Calculated properties

r²SCAN shifted to the HSE06 gap run on trigonal Pd2ZrO6 (space group P-31m) finished: RI at 589 nm (polarization ⊥ c) = 2.99, refractive index along the c axis at 589 nm = 2.85
r2SCAN run on orthorhombic TaMnNi (space group Imma) finished: shear elastic modulus = 116 GPa, Young's modulus (Y) = 288 GPa, Poisson's ratio = 0.24, mass per unit volume = 12.1 g cm⁻³, B = 185 GPa, universal anisotropy = 0.11
r2SCAN run on orthorhombic Y3Mg4Rh4 (space group Immm) finished: ρλ along the worst axis = 28.2 ×10⁻¹⁶ Ω m²
r²SCAN+rVV10 run on Cs4Hg3Br10 (space group I4/mmm) finished: reflectance (λ = 450 nm) = 15 %, reflectance (λ = 550 nm) = 16 %, reflectance (λ = 633 nm) = 15 %, reflectance (λ = 650 nm) = 14 %
r²SCAN+rVV10 run on Sb2AsS2 (2L) finished: work of adhesion (W_ad) = 0.491 J m-2, tangential stiffness = 27.2 GPa/nm, van der Waals gap (nucleus to nucleus) = 2.514 Å
r2SCAN run on tetragonal BaMn2AsP (space group I4mm) finished: specific heat c_v at 298 K = 0.332 J/g·K
r2SCAN run on monoclinic CsIrP4O12 (space group P21) finished: average volume of cesium atoms by Bader partitioning = 37.1 Å3, average volume of iridium atoms by Bader partitioning = 13.5 Å3, average volume of phosphorus atoms by Bader partitioning = 2.9 Å3, average volume of oxygen atoms by Bader partitioning = 16.1 Å3
r2SCAN run on orthorhombic RhTi6N4 (space group Cmcm) finished: average volume of rhodium atoms by Bader partitioning = 23.3 Å3, average volume of titanium atoms by Bader partitioning = 9.0 Å3, average volume of nitrogen atoms by Bader partitioning = 11.6 Å3
r²SCAN + SOC run on orthorhombic Cu2MnTe4 (space group Imma) finished: orbital contribution to the Mn magnetic moment with spins oriented along the c axis = 0.043 Bohr magnetons, orbital contribution to the Mn magnetic moment with spins oriented along the a axis = 0.043 Bohr magnetons
r²SCAN+U run on monoclinic CaFe2(PO4)2 (space group C2/c) finished: calculated smallest valence-to-conduction band separation at the same k-point = 3.18 eV
r²SCAN+rVV10 run on triclinic C22H36CoN6O12 (space group P-1) finished: C 2p electron count per atom (filled states) = 2.5, band center ε_2p − E_VBM of occupied C states = -6.00 eV, O 2p electron count per atom (filled states) = 4.7, band center ε_2p − E_VBM of occupied O states = -4.66 eV
PBE0 run on h-boron nitride (space group P63/mmc), hydrogen-nitrogen pair (H_i–N_B) finished: binding energy of the complex (positive = bound) for (N_B–H_i)^{•} from N_B^{×} + H_i^{•} = 1.40 eV, binding energy of the complex (positive = bound) for (N_B–H_i)^{×} from N_B^{×} + H_i^{×} = 2.54 eV